Crystal & Symmetry & Functional & Result \\
\hline
La2Cu2Cd & Cmmm & GGA-PBE & unit-cell volume (10 atoms) 247.2 Å³ \\
hexagonal ThRhGeH & P-6m2 & r²SCAN & unit cell volume (4 atoms) 64.60 Å³; volume per atom 16.15 Å³ \\